DFT results

DFT (r2SCAN) run on LaIrPdSb2 (P4/nmm) finished: lattice constant a = 4.635 Å, lattice constant c = 10.43 Å, density = 10.09 g/cm³, mean distance to the nearest neighbour = 2.798 Å, shortest distance from Ir to its first shell of neighbours = 2.598 Å, longest distance from Ir to its first shell of neighbours = 2.617 Å
DFT (r2SCAN) run on Mg2HfZn9 (No. 166) finished: states at the Fermi level = 0.35 per eV per atom
DFT (r2SCAN) run on Ti4C3O (No. 166) finished: highest phonon energy = 89 meV
DFT (r2SCAN) run on AlHf3N2 (No. 194), neutral N vacancy finished: change of the net moment by a vacancy = 0.00 μB
DFT (r2SCAN) run on BaZnF4 (Pnma) finished: electron Frohlich coupling = 4.47, electron polaron binding = 189 meV, electron polaron mass = 1.6 m_e, mean longitudinal polar phonon = 40 meV
r2SCAN with spin–orbit coupling run on Ca2Zn2P3 (No. 12) (remark: The undoped crystal's own electrons and holes change the coefficient by 10 μV/K or more up to 10¹⁸ per cm³ at 600 K and up to 10¹⁹ at 900 K, and the second set's often at heavier doping and lower temperature too. Those values hang on the gap, and on giving electrons and holes the same relaxation time. r2SCAN usually makes a gap too narrow. HSE06 gives these bands a gap of 0.98 eV) finished: undoped conductivity over relaxation time (300 K) = 3.9e-05 ×10¹⁸ per Ω m s, undoped conductivity over relaxation time (600 K) = 0.030 ×10¹⁸ per Ω m s, undoped conductivity over relaxation time (900 K) = 0.32 ×10¹⁸ per Ω m s
DFT (r2SCAN) run on Sn2AsP (Amm2) finished: absorption of a small sphere in water (400 to 700 nm) = 7.6 μm²/μm³, absorption of a small sphere in water (700 to 1350 nm) = 4.9 μm²/μm³
DFT (r2SCAN) run on La2SiO4(CN2) (P21/c), at 300 K finished: median free path (heat carriers) = 7.3 nm, median speed (heat carriers) = 2.4 km/s, median lifetime (heat carriers) = 2.6 ps
HSEsol run on Tl2Ag7Zn16Al7Te32 (No. 35) finished: theoretical band gap with spin-orbit coupling = 0.90 eV, density = 5.70 g/cm³, energy above competing phases = 31 meV/atom
DFT (r2SCAN) run on In5GaS8 (I-4) finished: density of states within about 0.4 eV of the Fermi level = 0.243 states/eV per atom
DFT (r2SCAN) run on LuGaO3 (No. 185) finished: highest mode slope = 4.3 cm-1/GPa, highest mode Gruneisen parameter = 1.10, least Gruneisen parameter of modes from 50 cm-1 = 0.3, bulk modulus = 182 GPa
r2SCAN+rVV10 run on Cs2Hg3Cl8 (No. 12) finished: electron mass (at 18° from the normal to the ab plane) = 0.66 m_e, electron mass (along b) = 0.71 m_e, electron mass (at 18° from a) = 0.86 m_e
DFT (r2SCAN) run on ScMgAuZn (F-43m) finished: wavelength (dip in reflectance) = 470 nm, reflectance (dip in reflectance) = 32 %
HSE06 with spin-orbit coupling where it matters, over all directions run on Pb6SiO8 (No. 216) finished: mean electron mass = 0.54 m_e
r2SCAN+rVV10 run on P-62m Pd2Si(0001) on P42/mnm GeO2(110) finished: shortest distance across = 1.78 Å, interface dipole = -1.23 eV
DFT (r2SCAN) run on Sc3Ru3AsP2 (No. 189) finished: interband ε2 (0.5 eV) = 5.8, interband ε2 (0.75 eV) = 10, interband ε2 (1 eV) = 23, interband ε2 (1.25 eV) = 15, interband ε2 (1.5 eV) = 15, interband ε2 (2 eV) = 20
DFT (r2SCAN) run on YHfPd2 (P4/mmm) finished: shear modulus = 31.6 GPa, Young's modulus = 87.0 GPa, Poisson ratio = 0.38, density = 9.99 g/cm³, hydrostatic bulk modulus = 118 GPa, universal anisotropy index = 0.15
DFT (r2SCAN) run on CaFe4Al8 (No. 139) finished: volume = 14.8 Å³/atom
DFT (PBEsol) run on ordered Cs0.5Rb0.5BrF (No. 107), at 3 GPa (remark: without LO-TO splitting) finished: top optical phonon = 313 cm-1
DFT (r2SCAN) run on FeSc7Cl12 (No. 148) finished: field gradient Vzz (Fe) = 7.83 ×10²¹ V/m², field gradient's asymmetry (Fe) = 0.01
HSE06+D3(BJ) run on Al4TeSe2S (Pm) finished: highest zone-centre vibration of the computed cell = 481.1 cm⁻¹
HSE06 with spin–orbit coupling run on CuSbS3 (No. 148), free carriers (electrons) finished: highest power factor over relaxation time (with a coefficient of at least 100 microvolt per K, 300 K) = 4.8 ×10¹⁰ W/(m K² s)
r2SCAN+rVV10 with HSE06 band edges run on InTe (R-3m), Se on Te's site, in the growth that favours it most finished: formation energy with Fermi level at valence band top (charge 0) = 0.09 eV
r2SCAN shifted to the HSE06 gap run on AuScAs2O7 (No. 5) finished: refractive index at 589 nm (at 29° from a) = 1.92, refractive index at 589 nm (along b) = 1.96, refractive index at 589 nm (at 41° from c) = 2.00
DFT (r2SCAN) run on Ho3Cu4Ge4 (Immm) finished: mean interband ε2 from 800 to 2500 nm = 18
DFT (r2SCAN) run on diamond cubic Si (Fd-3m), Sb on Si's site next to Te on Si's site finished: lowest energy found relative to the nearest pair (charge +3, 3.85 Å apart) = -0.35 eV, lowest energy found relative to the nearest pair (charge +3, 4.52 Å apart) = -0.47 eV, lowest energy found relative to the nearest pair (charge +3, 5.45 Å apart) = -0.53 eV
DFT (r2SCAN) run on CoIr14Ga15Al (No. 160), neutral Ir vacancy, Ir-rich finished: defect formation energy = 0.19 eV
DFT (r2SCAN) run on Ti2TaW2Mo4 (No. 12) finished: absorption of a small sphere in water (400 to 700 nm) = 11 μm²/μm³, absorption of a small sphere in water (700 to 1350 nm) = 4.1 μm²/μm³
DFT (r2SCAN) run on MnRuPdAl (No. 216) finished: log moment slope with log volume = 0.45, hydrostatic bulk modulus = 185 GPa
BLYP run on SrSn2Se4 (No. 43) (remark: it relaxed far from the starting structure) finished: energy of formation = -0.84 eV/atom
r2SCAN with spin–orbit coupling run on AlSiTe (No. 166), free carriers (electrons) (remark: The undoped crystal's own electrons and holes change the coefficient by 10 μV/K or more up to 10¹⁸ per cm³ at 900 K, and the second set's often at heavier doping and lower temperature too. Those values hang on the gap, and on giving electrons and holes the same relaxation time. r2SCAN usually makes a gap too narrow. HSE06 gives these bands a gap of 1.44 eV) finished: Seebeck coefficient at 600 K (doping 1e+18 per cm³) = -689 μV/K, Seebeck coefficient at 600 K (doping 1e+19 per cm³) = -491 μV/K, Seebeck coefficient at 600 K (doping 1e+20 per cm³) = -296 μV/K, Seebeck coefficient at 600 K (doping 1e+21 per cm³) = -120 μV/K
r2SCAN+rVV10 run on LiAlP2S6 (C2/c), at 300 K finished: median speed (heat carriers along the best direction) = 2.8 km/s, median lifetime (heat carriers along the best direction) = 8.3 ps